crystal & space group & functional & rate of change of the band gap with pressure [meV/GPa] & computed bandgap volume deformation potential α$_V$ [eV] & computed V(∂E$_g$^dir/∂V) [eV] & bulk modulus B [GPa] \\
\hline
Ca4SbPO & I4mm & r²SCAN & -27.6 & 1.53 & 1.25 & 55.4 \\